## MgHfIrIn [F-43m]
r2SCAN results
lowest optical phonon frequency at Γ (imaginary shown as negative): 76.02 cm⁻¹

## AlPt3 [Pm-3m]
WC results
density of states N(E) averaged over approximately EF ± 0.4 eV: 0.590 states/eV per atom

## W3TiCs2O12 [R-3m]
r2SCAN results
energy above hull (E_hull): 0.0 meV/atom
cohesion energy: 6.12 eV per atom
theoretical density: 6.48 g/cm^3
DFT+SOC formation energy: -2.556 eV per atom

## YB3O6 [Ibam], substitutional fluorine on the oxygen site (FO), on the 8j site with fractional coordinates 0.07, 0.16, 0
r2SCAN with HSE06 band edges results
ZPL energy for hole capture by the -1 charge state: 4.12 eV
structural relaxation energy after a defect of charge -1 captures a hole: 2.37 eV
average phonon energy ⟨ħω⟩ for hole trapping at a defect of charge -1: 90 meV
lower limit of the Huang-Rhys parameter for hole capture at q = -1: 26.2
classical activation energy for non-radiative capture of a hole by the defect with charge -1: 0.32 eV
free-to-bound emission peak (radiative hole capture, initial q = -1): 1.75 eV

## MnAl2Te4 [P-42m]
r2SCAN+rVV10 results
ΔHf: -0.54 eV per atom

## Y2Ge2O7 [P43212]
r2SCAN results
remark: signs depend on the cell's orientation
electronic contribution to the electro-optic coefficient r41: 0.00 pm/V

## SnPb3Se3Te [R3m]
MACE-MPA-0 (machine-learned potential) results
lowest optical phonon frequency at Γ (imaginary shown as negative): 34.88 cm⁻¹

## thiospinel Ni2CuS4
HSE06 results
maximum absolute site-projected moment within Ni spheres: 0.92 Bohr magnetons
maximum absolute site-projected moment within Cu spheres: 0.16 Bohr magnetons
maximum absolute site-projected moment within S spheres: 0.12 Bohr magnetons

## Bi2Sn2Te5 [P-3m1]
r2SCAN+rVV10 results
electron effective mass: 0.22 m_0

## graphite (C) [P63/mmc]
rev-vdW-DF2 results
calculated E_gap (HOMO-LUMO): 0.000 eV

## Sn2ClF3 [P2_1/m]
r2SCAN + SOC results
r2SCAN band gap with spin-orbit coupling: 3.37 eV

## Mg3Ru2ZnSn3 [P-62m]
r2SCAN results
imaginary part of the dielectric constant due to interband transitions at 3 eV: 18
imaginary part of the dielectric constant due to interband transitions at 5 eV: 10

## Sn2Ni3Au2 [R-3m], neutral missing nickel atom (VNi) (14-fold site), 28-site supercell
PBEsol results
density of states N(E) averaged over approximately EF ± 0.4 eV: 0.489 states/eV per atom

## Ir2PdF9 [P321]
r2SCAN results
first moment of the normalized phonon density of states: 282 cm⁻¹
ΘD from the first moment of the phonon DOS: 540 K
largest phonon band gap: 118 cm⁻¹
zero-point energy: 52.4 meV/atom
heat capacity per unit mass at constant volume and 298 K: 0.376 J/(g K)

## Al2Ag2Se3S [C2], selenium antisite on the aluminum site (SeAl), growth conditions most conducive to defect formation
r2SCAN with HSE06 band edges results
formation energy (charge +1, Fermi level at VBM): 1.12 eV
formation energy (charge 0, Fermi level at VBM): 1.93 eV
formation energy (charge -1, Fermi level at VBM): 3.21 eV
formation energy (charge -2, Fermi level at VBM): 5.49 eV
formation energy (charge -3, Fermi level at VBM): 7.87 eV

## Pt8LaBaB2 [P6/mmm]
r2SCAN results
N(EF): 0.24 per eV per atom